Simulation summary

PET-OMat-S (machine-learned potential) run on La2NiAlO6 [P4/mmm] finished: unit cell volume (10 atoms) = 112.6 Å³
revPBE run on grossite Al4CaO7 finished: unit cell volume (48 atoms) = 626.4 Å³, volume per atom = 13.05 Å³